Calculated properties

Gd₁₁CuSiS₁₅ (P1) | r²SCAN | cell volume (28 atoms): 603.1 Å³
Hg₂STe (R3m) | r²SCAN | cell volume (hexagonal axes, 24 atoms): 734.3 Å³
TmFe2Sb2 (P4/nmm) | GGA-PBE | cell volume (10 atoms): 195.1 Å³ | volume per atom: 19.51 Å³
Cu₂GeTeSe₂ (Imm2) | r²SCAN | cell volume: 279.6 Å³ | number of formula units Z: 2
double perovskite Ba₂CaMoO₆ | r²SCAN | cell volume (Z = 4): 593.3 Å³
B₄P₃Sb (I4̄2m) | GFN1-xTB (tight binding) | cell volume (Z = 2): 207.6 Å³
Y₅SiS₄ (I4/m) | r²SCAN | cell volume: 440.2 Å³ | number of formula units Z: 2
C40 VSi2 (P6222) | SevenNet-l3i5 (machine-learned potential) | cell volume (Z = 3): 115.0 Å³
Ti₄CoAg₃ (P4/mmm) | HSE12 | cell volume (Z = 1): 132.0 Å³
Ga₃Al₂As₅ (I4̄m2) | GFN1-xTB (tight binding) | cell volume (20 atoms): 461.1 Å³
ZrSn₂S₆ (C2/m) | PBE+D3(BJ) | cell volume: 405.3 Å³ | number of formula units Z: 2
ZnAlN (P3m1) | r²SCAN | cell volume (Z = 26): 952.4 Å³
AlGa₂NAs₂ (Imm2) | r²SCAN | cell volume: 216.5 Å³ | number of atoms in the cell: 12 | volume per atom: 18.04 Å³
PbCrO3 (Pm-3m) | r²SCAN | cell volume (Z = 1): 57.00 Å³
diamond-cubic Ge (Fd-3m) | PET-MAD-S 1.6 (machine-learned potential) | cell volume: 184.1 Å³ | number of atoms in the cell: 8
FeCo₆ (I4/mmm) | r²SCAN | cell volume: 155.4 Å³ | number of atoms in the cell: 14
Ba2MgIn2Bi4 (C2/m) | r2SCAN+rVV10 | cell volume (Z = 2): 600.7 Å³
V6CuNi (Pm-3) | PET-OMat-S (machine-learned potential) | cell volume: 102.7 Å³ | number of formula units Z: 1 | volume per atom: 12.84 Å³
β1-Cu3Al (Fm-3m) | GGA-PBEsol | cell volume: 191.9 Å³ | number of formula units Z: 4 | volume per atom: 11.99 Å³
Cu₂ZnGeTeS₃ (Cm) | r2SCAN+rVV10 | cell volume: 323.0 Å³ | number of atoms in the cell: 16
Zr₃HfAl₈ (P3m1) | GGA-PBEsol | cell volume: 206.7 Å³ | number of formula units Z: 1 | volume per atom: 17.23 Å³
AgGa₄ (Cmcm) | r²SCAN | cell volume (Z = 4): 374.0 Å³ | volume per atom: 18.70 Å³
PdNiSi2 (Pmc21) | MACE-MPA-0 (machine-learned potential) | cell volume: 107.1 Å³ | number of atoms in the cell: 8
Na₂InH₅ (P4/mmm) | HSE | cell volume (Z = 1): 118.7 Å³
Mg₂PSb₃ (Cmc2₁) | PBE0 | cell volume: 742.2 Å³ | number of formula units Z: 4
Bi4Th3O8S4 (I4/mmm) | r2SCAN+rVV10 | cell volume (38 atoms): 697.3 Å³
Co(HSeO₃)₂·2H₂O (P2₁/c) | r2SCAN+U+rVV10 | cell volume: 344.8 Å³ | number of formula units Z: 2
Al₂PSb (R3m) | r2SCAN+D3(BJ) | cell volume (hexagonal axes, 12 atoms): 292.8 Å³
Li8MgGe (Pmm2) | GGA-PBE | cell volume (20 atoms): 370.2 Å³
Rb₂Fe₂Si₂O₇ (P3̄1m) | PBE+U | cell volume: 163.7 Å³ | number of atoms in the cell: 13
ScNbN₂I₂ (P6̄m2) | rev-vdW-DF2 | cell volume: 121.4 Å³ | number of atoms in the cell: 6 | volume per atom: 20.23 Å³
HfZr3O8 (P422) | HSE | cell volume (12 atoms): 131.6 Å³ | volume per atom: 10.97 Å³